{"compound": "a-Sb–Se (28 at.% Sb and 72 at.% Se)", "method": "r²SCAN+rVV10", "remark": "a learned potential made the glass", "phonon entropy S_ph (T = 300 K) [k_B per atom]": 5.41, "ZPE [meV/atom]": 22.3}
{"compound": "hexagonal Pr4NS3Cl3", "space_group": "P63mc", "method": "r²SCAN", "isochoric molar heat capacity at 50 K [J/(mol K)]": 85, "isochoric molar heat capacity at 100 K [J/(mol K)]": 167, "isochoric molar heat capacity at 200 K [J/(mol K)]": 231, "isochoric molar heat capacity at 298 K [J/(mol K)]": 252, "isochoric molar heat capacity at 600 K [J/(mol K)]": 268, "isochoric molar heat capacity at 1000 K [J/(mol K)]": 272}
{"compound": "monoclinic Sc2Cu4Zn3", "space_group": "C2/m", "method": "r²SCAN", "ΔE_hull [meV/atom]": 52, "cohesive energy per atom [eV/atom]": 3.36, "electronic density of states at the Fermi level N(E_F) [per eV per atom]": 0.48, "band value of the electronic specific heat coefficient [mJ/(mol K²)]": 10.08, "theoretical density [g/cm^3]": 6.88}
{"compound": "monoclinic MnRuPt6", "space_group": "C2/m", "method": "r²SCAN", "ΔE_hull [meV/atom]": 63, "cohesive energy per atom [eV/atom]": 5.66, "electronic density of states at the Fermi level N(E_F) [per eV per atom]": 1.00, "band value of the electronic specific heat coefficient [mJ/(mol K²)]": 18.88, "theoretical density [g/cm^3]": 18.35, "formation enthalpy with spin-orbit coupling [eV/atom]": -0.202}